Simulation summary

At the r²SCAN level, the tetragonal Ba2RhN2 (101) surface (No. 139) (Ba-terminated, with N beneath) shows a γ_surf of 0.75 J m⁻².

According to r²SCAN+rVV10, the rhombohedral TlHg3Cd3SnSb3Se12 (02-21) surface (No. 146) has a γ_surf of 0.45 J m⁻².

At the PBEsol level, the (11-20) surface of AgNiS2 (P63/mmc) (6.6 Å film) shows a γ_surf of 0.64 J m⁻².

According to r²SCAN+rVV10, the hexagonal WS2 (0001) surface (No. 187) (S-terminated, with W, S, S, W, S and S beneath) has a γ_surf of 0.13 J m⁻².

At the r²SCAN level, the (10-12) surface of Li4Ag4In (P-3m1) shows a γ_surf of 0.77 J m⁻².

At the r²SCAN+rVV10 level, the rhombohedral KNaCl2 (10-14) surface (No. 166) shows a γ_surf of 0.22 J m⁻².

According to r²SCAN+rVV10, the (100) surface of Cd3SeS2 (Cmc21) has a γ_surf of 0.50 J m⁻².

According to HSE06, the (110) surface of Zr4Al (I4/m) (5.0 Å film) (remark: doubtful: it includes the strain energy of another functional's geometry) has a γ_surf of 2.01 J m⁻².

According to r²SCAN, the (001) surface of Ga2Ge2O7 (P21/c) (ending in half a plane of O over O) has a γ_surf of 0.84 J m⁻².

At the r²SCAN level, the (100) surface of Sr9Cu2Zn4O14 (C2/m) shows a γ_surf of 0.69 J m⁻².

At the r²SCAN+rVV10 level, the (10-1) surface of NbS4 (C2/c) (ending in S over 2 S and S) shows a γ_surf of 0.18 J m⁻².

According to r²SCAN, the orthorhombic Hf8Ni4N (031) surface (No. 74) (no spin) has a γ_surf of 2.27 J m⁻².

According to r²SCAN+rVV10, the orthorhombic Bi3SiS6 (130) surface (No. 36) (remark: perhaps lowered by a distortion) has a γ_surf of 0.26 J m⁻².

According to r²SCAN+D4, the rhombohedral Sb4SeS2 (11-23) surface (No. 166) has a γ_surf of 0.41 J m⁻².

According to r²SCAN, the cubic Rb4Ga4Ge19 (210) surface (No. 218) (remark: may be polar) has a γ_surf of 0.80 J m⁻².

According to r²SCAN, the monoclinic NbPtGe (010) surface (No. 11) (7.8 Å film) has a γ_surf of 1.89 J m⁻².